Simulation summary

CaHfSb2 [R-3m]
functional: r²SCAN, harmonic, at constant volume
isochoric heat capacity at 298 K from r2SCAN harmonic lattice dynamics: 96.4 J/(mol K)

Pt2EuH6 [P4/mmm]
functional: r2SCAN meta-GGA
energy above the hull (EAH): 61 meV atom⁻¹
energy of cohesion: 3.44 eV atom⁻¹
DOS at the Fermi level: 0.27 per eV per atom
band-structure Sommerfeld coefficient γ_band: 5.76 mJ/(mol K²)
density: 9.57 g/cc
heat of formation with spin-orbit effects included: -0.368 eV atom⁻¹